compound, symmetry, functional, remark, result
BaMgAg2As2O8, P-3, N12, -, volume of the unit cell 187.4 Å³; number of formula units Z 1
Co-Pt-Ni compound Co2PtNi, "Cmmm, no. 65", PET-OMat-S (machine-learned potential), -, cell volume (8 atoms) 98.20 Å³; volume per atom 12.27 Å³
lanthanum yttrium arsenide LaY3As4, "Cmmm, no. 65", r²SCAN, -, volume of the conventional unit cell 415.4 Å³; number of formula units Z 2
AlInLuO6Sc, "R3, no. 146", r²SCAN, -, cell volume V (hexagonal axes) 346.0 Å³; number of formula units Z 3
ThSnN, P4/nmm, r²SCAN, -, cell volume (6 atoms) 139.4 Å³; volume per atom 23.23 Å³
Co2Pt3NiAu2, P-1, EAM (force field), doubtful: it relaxed to a cell whose proportions differ from the given one's by over 8%, unit-cell volume 109.7 Å³; number of formula units Z 1
Be3Al2Si6O18, P6/mcc, r²SCAN, -, volume of the unit cell 677.4 Å³; number of formula units Z 2
Fe-Co-Ni compound FeCoNi, "P3m1, no. 156", MACE-MPA-0 (machine-learned potential), -, unit cell volume 34.02 Å³; number of formula units Z 1
As3BiS2Te4, "R3m, no. 160", rVV10, -, "cell volume V (hexagonal axes, 30 atoms) 832.1 Å³"
Zr-Mn-Ga-Pb compound ZrMn6GaPb5, "P-6m2, no. 187", GGA-PBEsol, not the ground state, volume of the unit cell (Z = 1) 226.6 Å³
Sb2O3, C2/m, r²SCAN+D3(BJ), -, unit-cell volume 152.2 Å³; number of formula units Z 2
Hf-Au compound HfAu2, "I4/mmm, no. 139", GGA-PBEsol, -, conventional cell volume 107.2 Å³; number of atoms in the cell 6
4H-Si, "P6_3/mmc, no. 194", GGA-PBE, -, unit-cell volume (8 atoms) 163.4 Å³; volume per atom 20.42 Å³
Cu6O8Si, "F-43m, no. 216", r²SCAN, -, cell volume 857.3 Å³; number of formula units Z 4
Ir2Ga3, P-3m1, r²SCAN, -, unit-cell volume 78.65 Å³; number of formula units Z 1
YCu2, Imma, "PET-OMATPES (a learned potential that was trained on r²SCAN), at its own relaxed structure and not DFT's", -, unit-cell volume 211.6 Å³; number of atoms in the cell 12; volume per atom 17.63 Å³
chalcopyrite As2GeZn, -, rev-vdW-DF2, -, unit-cell volume (16 atoms) 368.6 Å³; volume per atom 23.04 Å³
AcClS, "F-43m, no. 216", r²SCAN, -, cell volume V (12 atoms) 351.8 Å³
Ag4Na2SSe2, "P-6m2, no. 187", r²SCAN, -, conventional cell volume 200.2 Å³; number of atoms in the cell 9
yttrium rhodium silicide YRh2Si2, "I4/mmm, no. 139", r²SCAN, -, unit cell volume 162.5 Å³; number of atoms in the cell 10; volume per atom 16.25 Å³
tantalum vanadium oxide TaVO4, "Cmmm, no. 65", MACE-MPA-0 (machine-learned potential), -, volume of the conventional unit cell (12 atoms) 138.6 Å³; volume per atom 11.55 Å³
YMnSi, P4/nmm, GGA-PBEsol, -, unit cell volume (Z = 2) 106.4 Å³; volume per atom 17.73 Å³
BiClO2Zn, "P2_1/m, no. 11", HSE06+D3, -, volume of the conventional unit cell 174.3 Å³; number of atoms in the cell 10
AlO3Si, "P-31m, no. 162", PBEsol+D3(BJ), -, unit-cell volume 106.5 Å³; number of formula units Z 2; volume per atom 10.65 Å³